First-principles data

r2SCAN run on CdO (cadmium monoxide) (Pm-3n) finished: unit cell volume (Z = 6) = 240.1 Å³
PET-OMat-S (machine-learned potential) run on Ca3SiGe5 (R3) finished: unit cell volume (hexagonal axes, Z = 3) = 628.4 Å³, volume per atom = 23.27 Å³